With DFT (r2SCAN), we obtain for Rb4KPd3F12 in Im-3m a mean Bader basin volume (Rb) of 25.4 Å³, a mean Bader basin volume (K) of 15.8 Å³, a mean Bader basin volume (Pd) of 13.6 Å³ and a mean Bader basin volume (F) of 14.8 Å³. With r2SCAN+D3(BJ), we obtain for HgP2 in P63/mmc a formation energy of 0.0 eV/atom. With DFT (r2SCAN), we obtain for IrRhNiCo in #160 a largest spin moment within a sphere of 2.11 μB. With DFT (r2SCAN), we obtain for Al5Ir3La in #62 a nearest neighbours (Ir–Al) of 2.43 Å and a nearest neighbours (La–Al) of 3.16 Å. With PET-OMat-S (machine-learned potential), we obtain for HfFeIrGa in F-43m a lowest optical phonon at the zone centre (negative if imaginary) of 169.2 cm⁻¹. With DFT (r2SCAN), we obtain for AgCoIn2Bi2 in F222 (remark: without LO-TO splitting) a highest zone-center phonon frequency of 145 cm-1. With hybrid DFT (HSE06), we obtain for YAgKBr6 in #5 a calculated band gap of 1.2 eV. With DFT (r2SCAN), we obtain for Cr4MoTi in #216 an absorption of a small sphere in water (400 to 700 nm) of 7.7 μm²/μm³ and an absorption of a small sphere in water (700 to 1350 nm) of 2.4 μm²/μm³.